DFT results

crystal	space group	case	method	remark	calculated band gap [eV]
Li₄GaSbO₆	C2, No. 5	-	HSE	-	5.6
Ba₄TeS₃	Pm3̄m, No. 221	-	r²SCAN	-	2.3
C₁₉H₁₅BiO₄S	P1̄, No. 2	-	r²SCAN+rVV10	-	2.6
PtVTe₂	P2₁/c, No. 14	-	HSE	-	0.0
Sc₂CuSe	Cmcm, No. 63	-	r²SCAN	-	0.0
C15H10Cl2O2	P-1	-	HSE	-	2.5
TlBaPuCl6	P-31c	-	r²SCAN+rVV10	-	1.1
Sr₂MnMoO₆	I4/m, No. 87	-	MS0	doubtful	0.0
BiAl₀.₂₅Fe₀.₇₅O₃	R3c, No. 161	random solid solution	HSE	-	3.4
Ca₃Ga₂Ge₄	C2/m, No. 12	(010) facet, 4.1 Å slab	HISS	-	0.4
pyrochlore lutetium titanate	-	+1% (001) biaxial strain	DD-RSH-CAM+SOC	-	5.4
Si2CGe	Fmm2	(110) surface, 6.5 Å film	r²SCAN	-	0.2